First-principles data

YPd2Ge2 (I4/mmm), (103) surface, ending in Pd over Ge; DFT-r2SCAN; surface energy per unit area 1.04 J/m²
(01-15)-oriented rhombohedral LiGa6Si surface (#166); DFT-r2SCAN; surface energy per unit area 0.96 J/m²
Cd2Ge2AsP3 (C2), (001) surface; r2SCAN+rVV10; surface energy per unit area 0.87 J/m²
Ta2Pt4Ni3 (C2/m), (001) surface, 7.5 Å film; SG4 (remark: doubtful: it includes the strain energy of another functional's geometry); surface energy per unit area 2.75 J/m²
(100)-oriented tetragonal Cu3Sn surface (#139), slab thickness = 3.8 Å; r2SCAN+SOC; surface energy per unit area 1.06 J/m²
(11-20)-oriented rhombohedral Sc2Au4ZnGa surface (#166), slab thickness = 4.6 Å; HISS (remark: doubtful: it includes the strain energy of another functional's geometry); surface energy per unit area 1.08 J/m²
(110)-oriented cubic ScHfIrPd surface (#216), slab thickness = 9.2 Å; DFT-PBEsol; surface energy per unit area 1.56 J/m²
(102)-oriented tetragonal Ti5GeSi2 surface (#140); DFT-r2SCAN; surface energy per unit area 2.03 J/m²
(111)-oriented spinel MgRh2O4 surface (#227), a half-occupied layer of Rh termination above Mg; DFT-r2SCAN; surface energy per unit area 1.97 J/m²
(311)-oriented cubic platinum digermanide surface (#225), slab thickness = 9.0 Å; DFT-r2SCAN; surface energy per unit area 0.91 J/m²
La2MgGeO6 (R-3), (10-11) surface, ending in half a plane of Mg over O; DFT-r2SCAN; surface energy per unit area 1.77 J/m²
(0001)-oriented rhombohedral AlGeSe surface (#166); r2SCAN+rVV10; surface energy per unit area 0.12 J/m²
(100)-oriented cubic Ti3GaC surface (#221); DFT-r2SCAN; surface energy per unit area 1.97 J/m²
(112)-oriented triclinic Tl3B3S10 surface (#2), 2 S termination above 2 S and S; DFT-r2SCAN; surface energy per unit area 0.13 J/m²
Zn3MnSe4 (P-43m), (210) surface; DFT-r2SCAN; surface energy per unit area 0.69 J/m²
(11-20)-oriented rhombohedral CaNiO3 surface (#167), slab thickness = 10.6 Å; DFT-r2SCAN; surface energy per unit area 1.14 J/m²
(10-10)-oriented trigonal IrCo4Pt surface (#164), slab thickness = 4.5 Å; PET-OMat-S (machine-learned potential); surface energy per unit area 2.21 J/m²
Y2IrIn8 (P4/mmm), (113) surface, ending in 2 In over YIn; DFT-r2SCAN; surface energy per unit area 0.83 J/m²
(001)-oriented tetragonal HfTaC2 surface (#129), slab thickness = 9.0 Å; optB88-vdW (remark: doubtful: it includes the strain energy of another functional's geometry); surface energy per unit area 2.01 J/m²
(100)-oriented orthorhombic MgBeO2 surface (#33), MgO termination above Be; DFT-r2SCAN; surface energy per unit area 1.28 J/m²
(11-1)-oriented monoclinic CuMg2InSe4 surface (#8); r2SCAN+rVV10; surface energy per unit area 0.54 J/m²
(11-20)-oriented rhombohedral Si2AsP surface (#160); r2SCAN+rVV10; surface energy per unit area 1.42 J/m²
(112)-oriented tetragonal MgMnSe2 surface (#115), MgMnSe2 termination above MgMnSe2; r2SCAN+rVV10; surface energy per unit area 0.64 J/m²
(210)-oriented orthorhombic MgIr3Ge2 surface (#62); DFT-r2SCAN; surface energy per unit area 1.42 J/m²